First-principles data

[r2SCAN+rVV10 with HSE06 band edges] BaYCuTe3 in Cmcm, Fe on Cu's site, in the growth that favours it most: formation energy in the +2 charge state with the Fermi level at the valence band maximum = 0.11 eV, formation energy in the +1 charge state with the Fermi level at the valence band maximum = 0.06 eV, formation energy in the 0 charge state with the Fermi level at the valence band maximum = 0.64 eV
[r2SCAN with HSE06 band edges] MgAgAs-type TiPtGe, Si(Ge) defect, in the growth that favours it most: formation energy in the 0 charge state with the Fermi level at the valence band maximum = 0.01 eV
[r2SCAN+rVV10 with HSE06 band edges] Bi(HSeO3)(SeO3) in Cc, Cl(O) defect, site 4a at 0.24 0.23 0.13, in the growth that favours it most: formation energy in the +1 charge state with the Fermi level at the valence band maximum = -0.69 eV, formation energy in the 0 charge state with the Fermi level at the valence band maximum = 1.64 eV, formation energy in the -1 charge state with the Fermi level at the valence band maximum = 4.14 eV
[r2SCAN with HSE06 band edges] AgTaS3 in Cmcm, V(Ta) defect, in the growth that favours it most (remark: further charges may be stable): formation energy in the +1 charge state with the Fermi level at the valence band maximum = 2.61 eV, formation energy in the -1 charge state with the Fermi level at the valence band maximum = 2.84 eV, formation energy in the -2 charge state with the Fermi level at the valence band maximum = 3.96 eV, formation energy in the -3 charge state with the Fermi level at the valence band maximum = 4.41 eV
[r2SCAN with HSE06 band edges] Sr9Cu2Zn4O14 in C2/m, V(O) defect, site 4i at 0.08 0 0.59, in the growth that favours it most: formation energy in the +2 charge state with the Fermi level at the valence band maximum = -1.30 eV, formation energy in the +1 charge state with the Fermi level at the valence band maximum = 0.49 eV, formation energy in the 0 charge state with the Fermi level at the valence band maximum = 2.56 eV, formation energy in the -1 charge state with the Fermi level at the valence band maximum = 5.94 eV, formation energy in the -2 charge state with the Fermi level at the valence band maximum = 9.72 eV
[r2SCAN with HSE06 band edges] lithium hexafluorotantalate (LiTaF6) in R-3, V(F) defect, in the growth that favours it most: formation energy in the +1 charge state with the Fermi level at the valence band maximum = -4.90 eV, formation energy in the 0 charge state with the Fermi level at the valence band maximum = 1.85 eV, formation energy in the -1 charge state with the Fermi level at the valence band maximum = 10.58 eV
[r2SCAN with HSE06 band edges] SrHfSi3O9 in P-6c2, F on O's site, site 12l at 0.09 0.39 0.12, in the growth that favours it most: formation energy in the +1 charge state with the Fermi level at the valence band maximum = -2.86 eV, formation energy in the -1 charge state with the Fermi level at the valence band maximum = 7.44 eV
[r2SCAN+rVV10 with HSE06 band edges] Mg2Sn2As3P in C2, Cr on Sn's site, in the growth that favours it most: formation energy in the +2 charge state with the Fermi level at the valence band maximum = 2.56 eV, formation energy in the +1 charge state with the Fermi level at the valence band maximum = 1.89 eV, formation energy in the 0 charge state with the Fermi level at the valence band maximum = 1.93 eV, formation energy in the -1 charge state with the Fermi level at the valence band maximum = 2.97 eV, formation energy in the -2 charge state with the Fermi level at the valence band maximum = 4.63 eV, formation energy in the -3 charge state with the Fermi level at the valence band maximum = 6.83 eV
[r2SCAN+rVV10 with HSE06 band edges] Cu2Ga2Te3S in C2, Ga(Cu) defect, in the growth that favours it most (remark: further charges may be stable): formation energy in the +2 charge state with the Fermi level at the valence band maximum = 0.04 eV, formation energy in the +1 charge state with the Fermi level at the valence band maximum = 0.93 eV, formation energy in the 0 charge state with the Fermi level at the valence band maximum = 1.73 eV
[r2SCAN with HSE06 band edges] BaSi(PO4)2 in C2/m, C(O) defect, site 8j at 0.02 0.25 0.33, in the growth that favours it most (remark: further charges may be stable): formation energy in the +1 charge state with the Fermi level at the valence band maximum = 2.42 eV, formation energy in the 0 charge state with the Fermi level at the valence band maximum = 4.70 eV, formation energy in the -1 charge state with the Fermi level at the valence band maximum = 8.59 eV, formation energy in the -2 charge state with the Fermi level at the valence band maximum = 14.05 eV
[r2SCAN with HSE06 band edges] BaZn(CO3)F2 in P6_3/m, V(O) defect, in the growth that favours it most (remark: further charges may be stable): formation energy in the +2 charge state with the Fermi level at the valence band maximum = -3.50 eV, formation energy in the +1 charge state with the Fermi level at the valence band maximum = -0.48 eV, formation energy in the 0 charge state with the Fermi level at the valence band maximum = 2.04 eV, formation energy in the -1 charge state with the Fermi level at the valence band maximum = 8.10 eV, formation energy in the -2 charge state with the Fermi level at the valence band maximum = 14.82 eV
[r2SCAN with HSE06 band edges] ordered Zr0.5Ti0.5O2 in P2/c, V(Zr) defect, in the growth that favours it most: formation energy in the -4 charge state with the Fermi level at the valence band maximum = 13.25 eV
[r2SCAN with HSE06 band edges] Cu3POSe3 in Cm, As(Se) defect, site 2a at 1.0 0 0.36, in the growth that favours it most: formation energy in the 0 charge state with the Fermi level at the valence band maximum = 1.12 eV, formation energy in the -1 charge state with the Fermi level at the valence band maximum = 1.18 eV
[r2SCAN+rVV10 with HSE06 band edges] gallium selenide (GaSe) in C2/m, I(Se) defect, site 4i at 0.04 0 0.33, in the growth that favours it most (remark: further charges may be stable): formation energy in the +1 charge state with the Fermi level at the valence band maximum = -0.07 eV, formation energy in the 0 charge state with the Fermi level at the valence band maximum = 1.80 eV, formation energy in the -1 charge state with the Fermi level at the valence band maximum = 3.59 eV, formation energy in the -2 charge state with the Fermi level at the valence band maximum = 5.96 eV, formation energy in the -3 charge state with the Fermi level at the valence band maximum = 8.40 eV
[r2SCAN with HSE06 band edges] kieserite (MgSO₄·H₂O), Sm dopant on a Mg site, optimal growth conditions for forming the defect: formation energy in the +1 charge state with the Fermi level at the valence band maximum = -1.47 eV, formation energy in the -1 charge state with the Fermi level at the valence band maximum = 7.95 eV
[r2SCAN+rVV10 with HSE06 band edges] Ag2CdSnSe3S in Cm, V(Se) defect, site 2a at 0.63 0 0.23, in the growth that favours it most (remark: further charges may be stable): formation energy in the +2 charge state with the Fermi level at the valence band maximum = 1.47 eV, formation energy in the +1 charge state with the Fermi level at the valence band maximum = 1.93 eV, formation energy in the 0 charge state with the Fermi level at the valence band maximum = 1.69 eV
[r2SCAN with HSE06 band edges] NaCl-type strontium oxide, Ba(Sr) defect, in the growth that favours it most: formation energy in the +1 charge state with the Fermi level at the valence band maximum = -0.08 eV, formation energy in the 0 charge state with the Fermi level at the valence band maximum = 0.48 eV
[r2SCAN with HSE06 band edges] ordered Hg0.5Zn0.5S in P-4m2, Ni(Zn) defect, in the growth that favours it most (remark: further charges may be stable): formation energy in the +2 charge state with the Fermi level at the valence band maximum = 0.83 eV, formation energy in the +1 charge state with the Fermi level at the valence band maximum = 0.04 eV, formation energy in the 0 charge state with the Fermi level at the valence band maximum = 0.37 eV, formation energy in the -1 charge state with the Fermi level at the valence band maximum = 2.03 eV, formation energy in the -2 charge state with the Fermi level at the valence band maximum = 4.39 eV
[r2SCAN with HSE06 band edges] CdBeS2 in I-42d, S on Cd's site, in the growth that favours it most: formation energy in the +4 charge state with the Fermi level at the valence band maximum = 1.22 eV, formation energy in the +3 charge state with the Fermi level at the valence band maximum = 0.61 eV, formation energy in the +1 charge state with the Fermi level at the valence band maximum = 1.06 eV, formation energy in the 0 charge state with the Fermi level at the valence band maximum = 1.85 eV, formation energy in the -1 charge state with the Fermi level at the valence band maximum = 3.97 eV, formation energy in the -2 charge state with the Fermi level at the valence band maximum = 6.45 eV
[r2SCAN with HSE06 band edges] K2Si2O5 in Cc, B on Si's site, site 4a at 0.34 0.48 0.64, in the growth that favours it most: formation energy in the +1 charge state with the Fermi level at the valence band maximum = 1.35 eV, formation energy in the 0 charge state with the Fermi level at the valence band maximum = 1.69 eV, formation energy in the -1 charge state with the Fermi level at the valence band maximum = 3.88 eV
[r2SCAN+rVV10 with HSE06 band edges] ordered MgTe0.5Se0.5 in P3m1, Se(i) defect, in the growth that favours it most: formation energy in the +2 charge state with the Fermi level at the valence band maximum = 1.75 eV, formation energy in the +1 charge state with the Fermi level at the valence band maximum = 1.63 eV, formation energy in the 0 charge state with the Fermi level at the valence band maximum = 2.15 eV, formation energy in the -1 charge state with the Fermi level at the valence band maximum = 4.11 eV, formation energy in the -2 charge state with the Fermi level at the valence band maximum = 5.28 eV
[r2SCAN with HSE06 band edges] SrCuScSe3 in P21/m, F on Se's site, site 2e at 0.55 0.25 0.84, in the growth that favours it most: formation energy in the +1 charge state with the Fermi level at the valence band maximum = 1.04 eV, formation energy in the 0 charge state with the Fermi level at the valence band maximum = 2.31 eV
[r2SCAN with HSE06 band edges] scheelite-type LuVO4 in I41/a, Cr on Lu's site, in the growth that favours it most: formation energy in the +3 charge state with the Fermi level at the valence band maximum = -0.97 eV, formation energy in the +2 charge state with the Fermi level at the valence band maximum = -0.29 eV, formation energy in the +1 charge state with the Fermi level at the valence band maximum = 0.54 eV, formation energy in the 0 charge state with the Fermi level at the valence band maximum = 1.51 eV, formation energy in the -1 charge state with the Fermi level at the valence band maximum = 4.89 eV, formation energy in the -2 charge state with the Fermi level at the valence band maximum = 9.17 eV
[r2SCAN+rVV10 with HSE06 band edges] 2H-tungsten ditelluride in P6_3/mmc, V(W) defect, in the growth that favours it most: formation energy in the +2 charge state with the Fermi level at the valence band maximum = 2.16 eV, formation energy in the +1 charge state with the Fermi level at the valence band maximum = 2.27 eV, formation energy in the 0 charge state with the Fermi level at the valence band maximum = 2.60 eV, formation energy in the -1 charge state with the Fermi level at the valence band maximum = 3.34 eV, formation energy in the -2 charge state with the Fermi level at the valence band maximum = 4.38 eV, formation energy in the -3 charge state with the Fermi level at the valence band maximum = 5.63 eV
[r2SCAN+rVV10 with HSE06 band edges] stannite Ag2CdGeSe4, Co(Ge) defect, in the growth that favours it most: formation energy in the +2 charge state with the Fermi level at the valence band maximum = 1.66 eV, formation energy in the +1 charge state with the Fermi level at the valence band maximum = 1.18 eV, formation energy in the 0 charge state with the Fermi level at the valence band maximum = 1.33 eV, formation energy in the -1 charge state with the Fermi level at the valence band maximum = 1.83 eV, formation energy in the -2 charge state with the Fermi level at the valence band maximum = 2.91 eV
[r2SCAN with HSE06 band edges] BaSbO(BO3) in Pnma, Sn(Sb) defect, in the growth that favours it most (remark: further charges may be stable): formation energy in the 0 charge state with the Fermi level at the valence band maximum = 1.80 eV, formation energy in the -1 charge state with the Fermi level at the valence band maximum = 3.40 eV
[r2SCAN+rVV10 with HSE06 band edges] ordered MoSe1.5S0.5 in P-6m2, V(S) defect, in the growth that favours it most: formation energy in the 0 charge state with the Fermi level at the valence band maximum = 1.99 eV, formation energy in the -2 charge state with the Fermi level at the valence band maximum = 3.74 eV
[r2SCAN with HSE06 band edges] Al4SnO7 in Pmn2_1, Sb(Sn) defect, in the growth that favours it most (remark: further charges may be stable): formation energy in the +1 charge state with the Fermi level at the valence band maximum = -0.84 eV, formation energy in the 0 charge state with the Fermi level at the valence band maximum = 2.25 eV, formation energy in the -1 charge state with the Fermi level at the valence band maximum = 6.00 eV
[r2SCAN+rVV10 with HSE06 band edges] stannite Cu2HgSiTe4 in I-42m, La on Hg's site, in the growth that favours it most: formation energy in the +1 charge state with the Fermi level at the valence band maximum = 1.49 eV, formation energy in the 0 charge state with the Fermi level at the valence band maximum = 2.32 eV, formation energy in the -1 charge state with the Fermi level at the valence band maximum = 3.65 eV
[r2SCAN+rVV10 with HSE06 band edges] SrAu2S2 in I41/amd, La on Sr's site, in the growth that favours it most (remark: further charges may be stable): formation energy in the +1 charge state with the Fermi level at the valence band maximum = -0.18 eV, formation energy in the -1 charge state with the Fermi level at the valence band maximum = 4.28 eV, formation energy in the -2 charge state with the Fermi level at the valence band maximum = 6.80 eV
[r2SCAN with HSE06 band edges] AgGa3As2Se2 in P-4m2, H(i) defect, in the growth that favours it most (remark: further charges may be stable): formation energy in the +1 charge state with the Fermi level at the valence band maximum = 1.01 eV, formation energy in the -1 charge state with the Fermi level at the valence band maximum = 2.85 eV
[r2SCAN with HSE06 band edges] M-LiTa3O8, Mg(Li) defect, in the growth that favours it most (remark: further charges may be stable): formation energy in the +1 charge state with the Fermi level at the valence band maximum = -4.33 eV, formation energy in the 0 charge state with the Fermi level at the valence band maximum = 0.35 eV